Simulation summary

Formula & Symmetry & System & Functional & Mean in-plane normal stress in the tension-positive convention [GPa] \\
\hline
FeCo$_{2}$Ga$_{4}$ & I4/mmm & (001) biaxial strain, ε$_{∥}$ = +2.4%, ε$_{⊥}$ = 0 & PBEsol & 8.128 \\